First-principles data

Q: What does PBEsol+D3(BJ) give for Cu4MgCaSi2Se6Te2 (space group Cm) (remark: doubtful: it includes the strain energy of another functional's geometry)?
A: The formation enthalpy is -0.43 eV per atom.